Computed values

crystal; space group; case; method; surface formation energy [J/m²]
orthorhombic Mo2GaB2; Pmmn, #59; (0 0 1) slab; DFT-PBEsol; 1.47